Computed values

Ca2Ti5O9 [P1] | r2SCAN+U | volume of the conventional unit cell (16 atoms): 177.6 Å³ | volume per atom: 11.10 Å³
IrNiCu intermetallic [Fmm2] | PET-OMat-S (machine-learned potential) | conventional cell volume: 155.2 Å³ | number of formula units Z: 4
CuCrHfS4 (copper chromium hafnium sulfide) [P2/m] | r²SCAN | unit cell volume (Z = 1): 126.8 Å³
BiTeI [P3m1] | r2SCAN+D4 | cell volume V: 117.1 Å³ | number of atoms in the cell: 3